With r2SCAN, we obtain for AgPd4S [C2/c] a D(E_F) of 0.48 per eV per atom. With r2SCAN, we obtain for Ti3Mn2 [P4/mmm] a D(E_F) of 1.00 per eV per atom.